First-principles data

crystal & symmetry & case & functional & remark & result \\
\hline
ZnSrPF & P4/nmm & (102) surface & r²SCAN+rVV10 & - & surface semilocal electron affinity 2.68 eV; surface semilocal ionisation energy 3.85 eV \\
W$_2$SnO$_8$ & P2/c & - & r²SCAN & without LO-TO splitting & highest zone-center phonon 951 cm⁻¹ \\
KH2C10O8S4 & P-1 & - & r²SCAN & - & field gradient Vzz (K) 1.13 ×10²¹ V/m²; field gradient's asymmetry (K) 0.52; quadrupole coupling size (K) 1.64 MHz; highest NQR line (K) 0.859 MHz; field gradient Vzz (H) 0.55 ×10²¹ V/m²; field gradient's asymmetry (H) 0.85 \\
AgAlSe$_2$ (silver aluminum selenide) & P$\bar{4}$m2 & hole transport & r²SCAN + spin-orbit coupling & - & Seebeck coefficient at 900 K (doping 1e+18 per cm³) 786 μV/K; Seebeck coefficient at 900 K (doping 1e+19 per cm³) 592 μV/K; Seebeck coefficient at 900 K (doping 1e+20 per cm³) 395 μV/K; Seebeck coefficient at 900 K (doping 1e+21 per cm³) 206 μV/K \\
UNaICl$_4$ & C2/m & - & r²SCAN+U & - & electron density of states mass 13 m_e; effective density of conduction states at 300 K 1.2e+21 per cm³; distance to the next conduction band of its spin 0.00 eV; distance to the conduction bottom of the other spin 0.99 eV; hole mass 45 m_e; hole density of states mass 13 m_e \\
Sr2VN3 & C2/c & Mo on V's site & r²SCAN with HSE06 band edges & further charges may be stable & transition level above valence band (+1/0) 2.36 eV \\
InBa$_4$O & I4$_1$/a & - & r²SCAN & - & states at the Fermi level per eV per atom of its element (Ba 5d) 0.61; states at the Fermi level per eV per atom of its element (In 5s) 0.020; states at the Fermi level per eV per atom of its element (In 5p) 0.91; states at the Fermi level per eV per atom of its element (O 2p) 0.049 \\
EuSi$_6$ & Cmcm & - & r²SCAN & - & log moment slope with log volume 0.07; hydrostatic bulk modulus 82.5 GPa \\